Th2IrBr2 (R-3m); r²SCAN+rVV10; states at the Fermi level: 0.54 per eV per atom
TlAlSiO4 (Pnma), P_Si center, growth conditions most conducive to defect formation; r²SCAN with HSE06 band edges; formation energy with Fermi level at valence band top (charge +1): -3.40 eV; formation energy with Fermi level at valence band top (charge 0): 1.38 eV; formation energy with Fermi level at valence band top (charge -1): 6.45 eV
ordered Hf0.5Zr0.5O2 (Pc), Sc_Hf–Ti_Hf, ordered alloy structure; hybrid DFT (HSE06); binding energy (positive if they attract) (Sc_Hf(0) + Ti_Hf(0) → Sc_Hf–Ti_Hf(0)): 0.14 eV; binding energy (positive if they attract) (Sc_Hf(-1) + Ti_Hf(0) → Sc_Hf–Ti_Hf(-1)): 0.08 eV; binding energy (positive if they attract) (Sc_Hf(-1) + Ti_Hf(-1) → Sc_Hf–Ti_Hf(-2)): -0.12 eV; binding energy (positive if they attract) (Sc_Hf(-1) + Ti_Hf(-2) → Sc_Hf–Ti_Hf(-3)): -0.26 eV
Ge7C (Pmm2); hybrid DFT (HSE06); shear modulus (Hill average): 65.17 GPa; Young's modulus (Hill average): 156.1 GPa; Poisson's ratio (Hill average): 0.198; Vickers hardness (empirical estimate): 9.841 GPa; longitudinal speed of sound in a polycrystal: 5.623 km/s; transverse speed of sound in a polycrystal: 3.452 km/s
Ag3TaSe4 (P-43m); r²SCAN+rVV10; highest phonon frequency: 255 cm-1; highest longitudinal phonon frequency at gamma: 255 cm-1; mean phonon frequency: 132 cm-1; Debye temperature of the mean phonon frequency: 254 K; widest phonon gap: 45 cm-1; zero point energy: 24.6 meV/atom
Y4RuAg (F-43m); DFT (r2SCAN); mean Bader basin volume (Y): 21.0 Å³; mean Bader basin volume (Ru): 35.4 Å³; mean Bader basin volume (Ag): 33.1 Å³
FeTi3Te6 (R-3); DFT (r2SCAN); volume: 25 Å³ per atom
Li6Pt2O7 (P-1); hybrid DFT (HSE06); calculated least direct gap: 3.09 eV; calculated band gap with spin-orbit coupling: 2.95 eV; calculated least direct gap with spin-orbit coupling: 3.05 eV
Tl2SrSe2 (R-3m); HSE06+D3; volume: 30 Å³ per atom
Cu3Au8Al2 (C2/m); DFT (r2SCAN); absorption of a small sphere in water (400 to 700 nm): 20 μm²/μm³; absorption of a small sphere in water (700 to 1350 nm): 3.6 μm²/μm³
La8Ag (I4/mmm); DFT (r2SCAN); reflectance (450 nm): 74 %; reflectance (550 nm): 76 %; reflectance (633 nm): 75 %; reflectance (650 nm): 74 %
K2P3 (Fddd); r²SCAN+rVV10; energy above hull: 0.0 meV/atom; cohesive energy: 3.06 eV/atom; density: 2.03 g/cm³
Sr2UHfP4 (P2/m); DFT (r2SCAN); formation energy: -1.4 eV per atom
C32H26N2 (P-1); r²SCAN+rVV10; electron density of states mass: 5.3 m_e; effective density of conduction states at 300 K: 3.1e+20 per cm³; distance to the next conduction band: 0.97 eV; hole density of states mass: 17 m_e; effective density of valence states at 300 K: 1.8e+21 per cm³; distance to the next valence band: 0.13 eV
Ca2Ru5Ga9 (I4/mmm); DFT (r2SCAN); states at the Fermi level per eV per atom of its element (Ca 3d): 0.24; states at the Fermi level per eV per atom of its element (Ru 4d): 0.37; states at the Fermi level per eV per atom of its element (Ga 4s): 0.014; states at the Fermi level per eV per atom of its element (Ga 4p): 0.16
C10H9N3O2S2 (P-1); r²SCAN+rVV10; volume: 11 Å³ per atom
YNi2Ge2 (I4/mmm); DFT (PBEsol); calculated band gap: 0.0 eV
Ti3TaGa2N2 (P3m1); DFT (r2SCAN); unscreened plasma energy of free electrons: 3.67 eV; least unscreened plasma energy over polarisations: 2.48 eV; lowest plasmon: 16.14 eV; sunlight absorbed by an opaque piece: 45 %; daylight through a 10 nm film: 19 %; width of hyperbolic range: 0.00 eV
La2ScAlO6 (R-3); hybrid DFT (HSE06); calculated least direct gap: 6.05 eV; calculated band gap with spin-orbit coupling: 6.02 eV
Fm-3m TiN(100)/I-42d CdSnAs2(100) junction; r²SCAN+rVV10; shortest distance across: 2.64 Å; interface dipole: -1.79 eV
ordered VMn2Ge0.5Si0.5 (P4/mmm); BEEF-vdW; volume: 12 Å³ per atom
Y3NiZn2Al3 (P-62m); DFT (PBEsol); lowest optical phonon at the zone centre (negative if imaginary): 117.0 cm⁻¹; resistivity from phonons at 300 K (in the basal plane): 76.08 μΩ cm; resistivity from phonons at 300 K (along c): 41.81 μΩ cm; electron-phonon coupling constant λ: 0.494; electrons' mean free path at 300 K: 3.690 nm
α-PbO2-type SnO2 (Pbcn); DFT (r2SCAN); formation energy: -1.9 eV per atom [lab value: SnO2 (rutile, P42/mnm): formation enthalpy -138.8 kcal/mol]
LiPbNpCl6 (P-31c); r²SCAN+U; energy above hull: 59 meV/atom; density: 4.34 g/cm³
BaOs(PO4)2 (C2/m); DFT (r2SCAN); distance to the next valence band of its spin: 0.54 eV
La3SeS3 (R-3); r²SCAN+rVV10; interband ε2 (0.5 eV): 9.1; interband ε2 (0.75 eV): 6.5; interband ε2 (1 eV): 3.0; interband ε2 (1.25 eV): 3.0; interband ε2 (1.5 eV): 1.6; interband ε2 (2 eV): 1.1
KCoO2 (I-42d); hybrid DFT (HSE06); sizes of the largest moments within atomic spheres (Co): 2.85 μB
CrZrF6 (I4/mmm); r²SCAN+U; mean spins with what they induce (Cr): 4 μB
β-cristobalite SiO2 (I-42d), temperature: 300, mass of: Si, mass: 72.6; Boltzmann equation in r²SCAN, with Si's mass set to 72.6; share of the lattice thermal conductivity that is tunnelling between modes at 300 K by the Boltzmann equation in r2SCAN, with one element's mass changed: 4.53 %; share of the heat-carrying phonons' scattering that is by four-phonon collisions at 300 K by the Boltzmann equation in r2SCAN, with one element's mass changed: 35.2 %; free path beyond which half of the heat is carried at 300 K by the Boltzmann equation in r2SCAN, with one element's mass changed: 11.9 nm; lattice thermal conductivity along a at 300 K by the Boltzmann equation in r2SCAN, with one element's mass changed: 10.12 W/(m K); lattice thermal conductivity along b at 300 K by the Boltzmann equation in r2SCAN, with one element's mass changed: 10.12 W/(m K); lattice thermal conductivity along c at 300 K by the Boltzmann equation in r2SCAN, with one element's mass changed: 8.34 W/(m K)
LaCo3P2 (Pmmn); DFT (r2SCAN); states at the Fermi level: 0.54 per eV per atom
Sc8Al (I4/mmm); DFT (r2SCAN); density: 3.00 g/cm³
Ba4CuAgAu2O8 (I4/mmm); DFT (PBEsol); volume: 17 Å³ per atom